Simulation summary

Task: estimate the r2SCAN result for Cs2ThF6 (space group Immm) (at 300 K).
Answer: 50% quantile of the κL-weighted phonon frequency distribution for a 100 nm grain size 42 cm⁻¹ and 90% quantile of the κL-weighted phonon frequency distribution for a 100 nm grain size 275 cm⁻¹

Q: What does r2SCAN give for Er(HSO4)3-II?
A: The shortest H–O bond length is 0.99 Å, the shortest S–O bond length is 1.44 Å and the shortest Er–O bond length is 2.23 Å.

Q: What does r²SCAN with HSE06 band edges give for a Cu self-interstitial in 2H-copper indium oxide?
A: The trap level Et − Ev (+/0) is 1.58 eV and the trap depth Ec − Et (+/0) is 0.10 eV.

Task: estimate the r2SCAN result for the (121) surface of tetragonal barium gadolinium tantalate.
Answer: surface energy per unit area 1.3 J m⁻²